## CsFeF₃ (Cm)
r2SCAN results
net magnetisation: 0.00 μB per formula unit

## K3Cu2Cl6 (Immm)
r²SCAN+U+rVV10 results
net magnetisation: 0.00 μB per formula unit

## TiMnGa (P-62m)
r2SCAN results
net magnetisation: 2.1 μB per formula unit

## Nb₂CoRh₅ (Amm2)
r2SCAN results
net magnetisation: 0.00 μB per formula unit

## LiCaH₃ (Pnma)
r2SCAN results
net magnetisation: 0.00 μB per formula unit

## SrAg₂I₄ (I422)
r²SCAN+rVV10 results
net magnetisation: 0.00 μB per formula unit

## GeSi₉C₁₀ (P3m1)
HSE06 results
net magnetisation: 0.00 μB per formula unit

## rubidium aluminate (Fd-3m)
r2SCAN results
net magnetisation: 0.00 μB per formula unit

## Ni₉Al₂Ge (P-3m1)
PBEsol results
remark: another spin order may be lower
net magnetisation: 1.36 μB per formula unit

## Ba₂LuMn₄O₈ (Cmmm)
PBE+U results
remark: another spin order may be lower
net magnetisation: 18.27 μB per formula unit

## LiCa₂Sb (P6₃/mmc)
PBE results
net magnetisation: 0.00 μB per formula unit

## Pt₈Zn (P-3m1)
r2SCAN results
net magnetisation: 0.00 μB per formula unit

## Ti5Ru6Bi2 (I4/mmm)
r2SCAN results
net magnetisation: 0.00 μB per formula unit

## CdIn2Te4 (R-3m)
r²SCAN+rVV10 results
net magnetisation: 0.00 μB per formula unit

## Li2B2TeSe3 (C2)
r2SCAN results
net magnetisation: 0.00 μB per formula unit

## ZnMnS₂ (Cm)
PBE results
net magnetisation: 0.00 μB per formula unit

## Sr(N3)Cl (P21/m)
r²SCAN+rVV10 results
net magnetisation: 0.00 μB per formula unit

## NdP5 (P21/m)
r2SCAN results
remark: 4f moments left out
net magnetisation: 0.00 μB per formula unit

## RbZnTiOF₅ (Imma)
PBE0 results
net magnetisation: 0.00 μB per formula unit

## Zr6Pd7Al16 (Fm-3m)
r2SCAN results
net magnetisation: 0.00 μB per formula unit

## Y₂Fe₃Ir (R-3m)
PBE results
net magnetisation: 6.23 μB per formula unit

## Li₂BaBi₂ (P4/nmm)
r2SCAN results
net magnetisation: 0.00 μB per formula unit

## FeNiPt2 (P-1)
r2SCAN results
remark: another spin order may be lower
net magnetisation: 4.84 μB per formula unit

## Ti₄As₃ (I-43d)
PBE results
net magnetisation: 0.00 μB per formula unit